Computed values

Calculations on Nb3VO4 in Pm-3n with r2SCAN yield a cell volume V of 576.0 Å³ and a number of atoms in the cell of 48.